{"formula": "monoclinic Cs₂TlCu₂Cl₆", "sg": "C2/m", "xc": "r2SCAN+rVV10", "E above hull [meV atom⁻¹]": 59, "crystal binding energy relative to isolated atoms [eV/atom]": 3.21, "N(E_F) [per eV per atom]": 0.60, "γ_band [mJ/(mol K²)]": 15.4, "mass density [g/cm^3]": 3.90, "spin-orbit-corrected formation energy per atom [eV/atom]": -1.374}